DFT results

[DFT (r2SCAN)] La3Ga5ZrO14 [P321, no. 150]: energy above the convex hull = 4 meV/atom, cohesive energy E_c = 5.98 eV per atom, mass density = 5.82 g/cc
[DFT (r2SCAN)] Cs3Bi(AsO4)2 [P-3m1, no. 164]: energy above the convex hull = 0.0 meV/atom, cohesive energy E_c = 4.04 eV per atom, mass density = 5.34 g/cc, E_form (SOC) = -1.651 eV per atom
[DFT (r2SCAN)] NaBiCu2O4 [P4/nmm, no. 129]: energy above the convex hull = 32 meV/atom, cohesive energy E_c = 3.91 eV per atom, mass density = 6.33 g/cc, E_form (SOC) = -1.048 eV per atom
[DFT (r2SCAN)] Ag5Zn2F12 [C2/m, no. 12]: energy above the convex hull = 32 meV/atom, cohesive energy E_c = 3.13 eV per atom, mass density = 5.62 g/cc
[DFT (r2SCAN)] Mg2GeSiN4 [Pmn2_1, no. 31]: energy above the convex hull = 55 meV/atom, cohesive energy E_c = 4.89 eV per atom, mass density = 3.83 g/cc
[DFT (r2SCAN)] indium trifluoride [Pnma, no. 62]: energy above the convex hull = 0.0 meV/atom, cohesive energy E_c = 4.06 eV per atom, mass density = 4.61 g/cc [measured: InF3 (R-3c): cohesive energy 4.31 eV per atom (heats of formation); InF3 (hexagonal, R-3c): density 4.39 g/cm³ (298 K)]
[r2SCAN+rVV10] Cs2VPoSe2 [C2/m]: energy above the convex hull = 60 meV/atom, cohesive energy E_c = 3.48 eV per atom, mass density = 4.80 g/cc, E_form (SOC) = -1.069 eV per atom
[DFT (r2SCAN)] KMnNpO6 [P312, no. 149]: energy above the convex hull = 108 meV/atom, cohesive energy E_c = 5.16 eV per atom, mass density = 5.05 g/cc, E_form (SOC) = -2.378 eV per atom
[r2SCAN+U] Sr2GdMoO6 [P2_1/c, no. 14]: energy above the convex hull = 10 meV/atom, mass density = 6.14 g/cc
[r2SCAN+rVV10] Na3Ba2NpS6 [C2/m, no. 12]: energy above the convex hull = 61 meV/atom, cohesive energy E_c = 4.38 eV per atom, mass density = 4.07 g/cc, E_form (SOC) = -1.789 eV per atom
[r2SCAN+rVV10] Ba3Te2Se [Immm, no. 71]: energy above the convex hull = 17 meV/atom, cohesive energy E_c = 4.59 eV per atom, mass density = 5.07 g/cc, E_form (SOC) = -2.187 eV per atom
[r2SCAN+rVV10] ordered Hf0.5Ti0.5S2 [C2/m, no. 12]: energy above the convex hull = 18 meV/atom, cohesive energy E_c = 5.63 eV per atom, mass density = 4.70 g/cc, E_form (SOC) = -1.642 eV per atom
[r2SCAN+rVV10] KLiPbSe2 [C2/m, no. 12]: energy above the convex hull = 55 meV/atom, cohesive energy E_c = 3.27 eV per atom, mass density = 4.74 g/cc, E_form (SOC) = -1.030 eV per atom
[r2SCAN+rVV10] C10H12ClN3O3S [Cc, no. 9]: energy above the convex hull = 281 meV/atom, cohesive energy E_c = 4.65 eV per atom, mass density = 1.57 g/cc
[r2SCAN+rVV10] BaAgBr3 [C2/m]: energy above the convex hull = 59 meV/atom, cohesive energy E_c = 3.62 eV per atom, mass density = 4.90 g/cc
[DFT (r2SCAN)] Ca5(HAsO4)2(AsO4)2·4H2O [C2/c]: energy above the convex hull = 0.0 meV/atom, cohesive energy E_c = 4.50 eV per atom, mass density = 2.99 g/cc [measured: density 3.04 g/cm³ (sainfeldite)]
[r2SCAN+rVV10] RbNbOCl4 [C2, no. 5]: energy above the convex hull = 2 meV/atom, cohesive energy E_c = 4.36 eV per atom, mass density = 3.25 g/cc
[r2SCAN+U] Ba3FeO5 [Pnma, no. 62]: energy above the convex hull = 22 meV/atom, mass density = 5.75 g/cc
[DFT (r2SCAN)] LiTa3Rh4Sb4 [I-42m]: energy above the convex hull = 0.0 meV/atom, cohesive energy E_c = 5.43 eV per atom, mass density = 10.33 g/cc, E_form (SOC) = -0.648 eV per atom
[DFT (r2SCAN)] LaY2Sc2 [P4/mbm, no. 127]: energy above the convex hull = 108 meV/atom, cohesive energy E_c = 3.94 eV per atom, mass density = 4.28 g/cc
[r2SCAN+rVV10] Rb2Ag2ThTe4 [C2/m, no. 12]: energy above the convex hull = 0.0 meV/atom, cohesive energy E_c = 3.76 eV per atom, mass density = 6.16 g/cc, E_form (SOC) = -1.051 eV per atom
[r2SCAN+rVV10] C6H6N6S [P21/c]: energy above the convex hull = 334 meV/atom, cohesive energy E_c = 4.70 eV per atom, mass density = 1.65 g/cc
[DFT (r2SCAN)] KCuPd2F8 [P-1, no. 2]: energy above the convex hull = 89 meV/atom, cohesive energy E_c = 3.44 eV per atom, mass density = 4.45 g/cc
[r2SCAN+U] Li5VO4F [Cc, no. 9]: energy above the convex hull = 57 meV/atom, mass density = 2.60 g/cc